First-principles data

## AlB2-type TiB2 (space group P6/mmm), at 300 K
r2SCAN results
remark: metallic, and in good metals electrons carry most of the heat; the lattice part leaves out scattering by electrons, so may be too high
electronic thermal conductivity κ_e at 300 K estimated using the Wiedemann-Franz law: 110 W m-1 K-1
phononic part of the thermal conductivity: 140 W m-1 K-1
isotopically pure lattice thermal conductivity: 160 W m-1 K-1
lattice thermal conductivity at a grain size of 100 nm: 39 W m-1 K-1
thermal diffusivity due to phonons: 49 mm²/s
isochoric heat capacity per unit volume: 2.83 MJ/(m³ K)
heat-capacity-weighted mean anharmonic linewidth relative to frequency (%): 0.33
expt.: thermal conductivity = 68.2 W/(m K) (ceramic, 298 K, hot-pressed at 1700 C, no additive)

## V₃InC₂ (space group P6₃/mmc)
r2SCAN results
remark: metallic, and in good metals electrons carry most of the heat
electronic thermal conductivity κ_e at 300 K estimated using the Wiedemann-Franz law: 24 W m-1 K-1
K/G: 1.36
P-wave velocity V_P: 7.19 km s⁻¹
transverse wave speed c_T: 4.38 km s⁻¹
mean acoustic wave velocity: 4.84 km s⁻¹
T_D: 634 K
glass limit of κ_lat: 1.7 W m-1 K-1

## YRh₃B₂ (space group P6/mmm)
r2SCAN results
remark: metallic, and in good metals electrons carry most of the heat
electronic thermal conductivity κ_e at 300 K estimated using the Wiedemann-Franz law: 24 W m-1 K-1
K/G: 1.99
P-wave velocity V_P: 6.51 km s⁻¹
transverse wave speed c_T: 3.57 km s⁻¹
mean acoustic wave velocity: 3.98 km s⁻¹
T_D: 503 K
glass limit of κ_lat: 1.4 W m-1 K-1

## Y4Rh7Sn6 (space group Im-3m)
r2SCAN results
remark: metallic, and in good metals electrons carry most of the heat
electronic thermal conductivity κ_e at 300 K estimated using the Wiedemann-Franz law: 19 W m-1 K-1
K/G: 1.76
P-wave velocity V_P: 5.01 km s⁻¹
transverse wave speed c_T: 2.85 km s⁻¹
mean acoustic wave velocity: 3.16 km s⁻¹
T_D: 349 K
glass limit of κ_lat: 0.82 W m-1 K-1

## NbWIr₆ (space group P6̄m2)
r2SCAN results
remark: metallic, and in good metals electrons carry most of the heat
electronic thermal conductivity κ_e at 300 K estimated using the Wiedemann-Franz law: 51 W m-1 K-1
K/G: 1.75
P-wave velocity V_P: 5.59 km s⁻¹
transverse wave speed c_T: 3.19 km s⁻¹
mean acoustic wave velocity: 3.54 km s⁻¹
T_D: 431 K
glass limit of κ_lat: 1.1 W m-1 K-1

## Ir₄Si₅ (space group P2₁/m), at a temperature of 300 K
r2SCAN results
remark: metallic, and in good metals electrons carry most of the heat; the lattice part leaves out scattering by electrons, so may be too high
electronic thermal conductivity κ_e at 300 K estimated using the Wiedemann-Franz law: 24 W m-1 K-1
κ_L ∥ a (within one 100 nm grain): 5.4 W m-1 K-1
lattice contribution to the thermal conductivity along b within one grain of size 100 nm: 4.7 W m-1 K-1
κ_L ∥ c (within one 100 nm grain): 4.7 W m-1 K-1

## layered double perovskite BaLaCo₂O₆
r2SCAN+U results
remark: metallic, and in good metals electrons carry most of the heat
Wiedemann–Franz estimate of the electron thermal conductivity in PBEsol at 300 K: 19 W m-1 K-1
K/G: 1.98
P-wave velocity V_P: 6.46 km s⁻¹
transverse wave speed c_T: 3.55 km s⁻¹
mean acoustic wave velocity: 3.96 km s⁻¹
T_D: 515 K
glass limit of κ_lat: 1.4 W m-1 K-1

## Mg₂Ge (space group P6̄2m)
r2SCAN results
remark: metallic, and in good metals electrons carry most of the heat
electronic thermal conductivity κ_e at 300 K estimated using the Wiedemann-Franz law: 16 W m-1 K-1
K/G: 1.65
P-wave velocity V_P: 5.60 km s⁻¹
transverse wave speed c_T: 3.24 km s⁻¹
mean acoustic wave velocity: 3.59 km s⁻¹
T_D: 395 K
glass limit of κ_lat: 0.92 W m-1 K-1
expt.: Mg2Ge (Fm-3m): Debye temperature = 488 K

## BaMg₄In₈ (space group I4/mmm)
r2SCAN results
remark: metallic, and in good metals electrons carry most of the heat
electronic thermal conductivity κ_e at 300 K estimated using the Wiedemann-Franz law: 38 W m-1 K-1
K/G: 2.53
P-wave velocity V_P: 3.31 km s⁻¹
transverse wave speed c_T: 1.68 km s⁻¹
mean acoustic wave velocity: 1.89 km s⁻¹
T_D: 190 K
glass limit of κ_lat: 0.43 W m-1 K-1

## LaAu₂Zn₃ (space group P6/mmm)
r2SCAN results
remark: metallic, and in good metals electrons carry most of the heat
electronic thermal conductivity κ_e at 300 K estimated using the Wiedemann-Franz law: 22 W m-1 K-1
K/G: 2.67
P-wave velocity V_P: 3.76 km s⁻¹
transverse wave speed c_T: 1.88 km s⁻¹
mean acoustic wave velocity: 2.11 km s⁻¹
T_D: 235 K
glass limit of κ_lat: 0.58 W m-1 K-1

## ThPd₂Ge₂ (space group I4/mmm)
r2SCAN results
remark: metallic, and in good metals electrons carry most of the heat
electronic thermal conductivity κ_e at 300 K estimated using the Wiedemann-Franz law: 33 W m-1 K-1
K/G: 2.86
P-wave velocity V_P: 4.44 km s⁻¹
transverse wave speed c_T: 2.17 km s⁻¹
mean acoustic wave velocity: 2.44 km s⁻¹
T_D: 272 K
glass limit of κ_lat: 0.69 W m-1 K-1